First-principles data

The (021) surface plane of orthorhombic Pb2Y (space group #63) was studied in DFT (r2SCAN), where its work function equals 4.06 eV.
Within DFT (r2SCAN), the (011) surface plane of orthorhombic NiW2B2 (space group #71) (WB-terminated, with WB beneath) is found to have a work function of 4.21 eV.
The (110) surface plane of cubic Ga2Co21B6 (space group #225) (Co7Ga2B2-terminated, with Co beneath) was studied in DFT (r2SCAN), where its work function equals 4.65 eV.
The (10-10) surface of Ti2Mn2GaC3 (space group P63/mmc) was studied in DFT (r2SCAN), where its work function equals 4.22 eV.
Within DFT (r2SCAN), the (010) surface plane of orthorhombic GaIn2Mg3 (space group #65) (6.8 Å film) (remark: doubtful) is found to have a work function of 3.92 eV.
Within DFT (r2SCAN), the (110) surface of MgMn2Zn (space group F-43m) is found to have a work function of 4.07 eV.
The (010) surface plane of monoclinic W2GeSi3 (space group #11) (9.1 Å film) was studied in r²SCAN+SOC, where its work function equals 4.37 eV.
The (010) surface plane of monoclinic GaPd2Sr2 (space group #15) (11.9 Å film) was studied in DFT-PBEsol, where its work function equals 2.99 eV.
Within DFT (r2SCAN), the (0001) surface plane of rhombohedral GaHf2C (space group #166) (Hf-terminated, with C beneath) is found to have a work function of 4.70 eV.
Within DFT (r2SCAN), the (010) surface plane of orthorhombic Sn2GaGd (space group #63) is found to have a work function of 4.62 eV.
Within DFT (r2SCAN), the (10-10) surface plane of hexagonal Re2VN2 (space group #194) is found to have a work function of 5.34 eV.
The (111) surface of CePd2Al2 (space group P4/nmm) was studied in DFT (r2SCAN), where its work function equals 3.73 eV.
Within SCAN+rVV10, the (110) surface plane of B2 IrSc (space group #221) (13.5 Å film) is found to have a work function of 4.39 eV.
The (100) surface plane of tetragonal RhRuSrP2 (space group #119) (7.9 Å film) was studied in DFT (r2SCAN), where its work function equals 4.22 eV.
Within DFT (r2SCAN), the (013) surface plane of orthorhombic Yb8Si11 (space group #44) (Si-terminated, with Si and YbSi beneath) is found to have a work function of 4.42 eV.
Within GAM, a thin (100)-oriented layer of NiPt2W (about 10 Å thick ({110} on the underlying tetragonal axes)) is found to have a work function of 5.07 eV.
The (11-20) surface plane of rhombohedral PtTe6 (space group #148) was studied in r²SCAN+rVV10, where its work function equals 4.82 eV.
Within DFT (r2SCAN), the (101) surface plane of orthorhombic SnCu5La (space group #62) is found to have a work function of 4.20 eV.
Within DFT (r2SCAN), the (113) surface plane of tetragonal Pt5ScSi (space group #123) is found to have a work function of 5.10 eV.
The (0001) surface plane of trigonal Ti4Pd2N3 (space group #164) was studied in DFT (r2SCAN), where its work function equals 4.03 eV.
The (111) surface of BaB6 (space group Pm-3m) (ending in 3 B over Ba) was studied in DFT (r2SCAN), where its work function equals 3.82 eV. In experiments on BaB6 (Pm-3m), the work function is 3.45 eV (Richardson constant 16 A/cm2K2).
Within DFT (r2SCAN), the (20-1) surface plane of monoclinic RhV4 (space group #12) is found to have a work function of 3.93 eV.
Within DFT (r2SCAN), the (100) surface plane of orthorhombic RuZrP (Zr-terminated, with Ru beneath) is found to have a work function of 2.82 eV.
Within DFT (r2SCAN), the (10-12) surface plane of hexagonal InZnNd (space group #194) is found to have a work function of 3.44 eV.